| compound | space group | functional | result |
|---|---|---|---|
| MgScPtSi | P6_3mc, no. 186 | DFT-PBEsol | volume of the conventional unit cell 138.4 Å³; number of atoms in the cell 8; volume per atom 17.30 Å³ |
| iron(III) tellurite | P6_3/m, no. 176 | r2SCAN+U | unit cell volume 430.6 Å³; number of atoms in the cell 28 |
| Au3InGaSb | P2_1/m, no. 11 | DFT-PBEsol | unit cell volume 241.4 Å³; number of atoms in the cell 12 |
| TaWB2 | Amm2, no. 38 | DFT-r2SCAN | unit cell volume 86.08 Å³; number of formula units Z 2 |
| Hf2CSi | P6_3/mmc, no. 194 | DFT-PBEsol | volume of the unit cell (Z = 2) 121.2 Å³ |
| Na3IrCl6 | P2_1/c, no. 14 | DFT-r2SCAN | unit cell volume (20 atoms) 445.0 Å³ |
| Y3CuSnSe7 | P6_3, no. 173 | DFT-PBEsol | unit cell volume 556.3 Å³; number of formula units Z 2 |
| Ca2Pd | P-62m, no. 189 | DFT-r2SCAN | unit-cell volume 242.1 Å³; number of atoms in the cell 9 |
| Be15MoS16 | I-42m, no. 121 | DFT-r2SCAN | unit cell volume (Z = 2) 960.6 Å³ |
| α-P4S3 | Pnma | OFR2 | cell volume V 1398 Å³; number of atoms in the cell 56 |
| fluorite cadmium(II) fluoride | - | r2SCAN+D4 | unit-cell volume (12 atoms) 155.4 Å³ |
| Mg7Mn5O12 | P3m1, no. 156 | r2SCAN+U | conventional cell volume (24 atoms) 240.0 Å³; volume per atom 10.00 Å³ |
| Hf2TaW2C5 | I4/mmm, no. 139 | DFT-r2SCAN | unit cell volume (20 atoms) 225.2 Å³ |
| alpha-PbO | P4/nmm | PBEsol+D3(BJ) | unit cell volume 73.55 Å³; number of formula units Z 2 |
| Cs2BiOF3 | Pmc2_1, no. 26 | DFT-r2SCAN | unit cell volume (Z = 2) 324.9 Å³; volume per atom 23.21 Å³ |
| AgCu2Sn | Fm-3m, no. 225 | DFT-PBE | volume of the unit cell (Z = 4) 260.1 Å³ |
| Al3B3N5As | Amm2 | rev-vdW-DF2 | cell volume V 306.8 Å³; number of formula units Z 2 |
| Hf3Al3C5 | P6_3/mmc, no. 194 | DFT-r2SCAN | conventional cell volume 261.3 Å³; number of atoms in the cell 22 |
| Zr3Ir2CuAl3 | P-62m, no. 189 | PET-MAD-S 1.6 (machine-learned potential) | cell volume V 153.1 Å³; number of formula units Z 1 |
| WC-type tantalum monocarbide | P-6m2, no. 187 | DFT-PBE | unit cell volume (Z = 1) 23.03 Å³ |
| germanium-IV | - | DFT-r2SCAN | unit cell volume 338.8 Å³; number of atoms in the cell 16 |
| Mg2HgTe3 | P3m1 | r2SCAN+rVV10 | unit cell volume 203.0 Å³; number of atoms in the cell 6 |
| Ir3Cu | P-6m2 | DFT-r2SCAN | unit cell volume (4 atoms) 54.92 Å³ |
| rhombohedral sodium azide | - | DFT-PBEsol | unit cell volume (hexagonal axes, Z = 3) 175.1 Å³ |
| Rb2BaCaCl6 | P2_1/c, no. 14 | r2SCAN+rVV10 | unit cell volume 654.8 Å³; number of formula units Z 2; volume per atom 32.74 Å³ |
| ordered W0.8Mo0.2N | P-6m2, no. 187 | DFT-r2SCAN | unit cell volume 102.3 Å³; number of atoms in the cell 10 |
| ordered Ta1.5Nb0.5Se8I | F222, no. 22 | PET-OMat-S+D3(BJ) (machine-learned potential) | unit-cell volume 2230 Å³; number of atoms in the cell 88 |
| LiHf3N4 | R-3m | DFT-r2SCAN | unit cell volume (hexagonal axes) 277.0 Å³; number of formula units Z 3 |
| KAgS | Cmcm | DFT-PBE | unit cell volume 339.8 Å³; number of atoms in the cell 12 |
| CsCl-type RhIn | - | DFT-PBE | conventional cell volume 33.95 Å³; number of atoms in the cell 2 |
| PtNi5 | P-6m2, no. 187 | DFT (LDA) | cell volume V (Z = 1) 67.12 Å³ |
| Mo2Nb4C3N3 | P3m1 | vdW-DF | unit cell volume (12 atoms) 132.7 Å³ |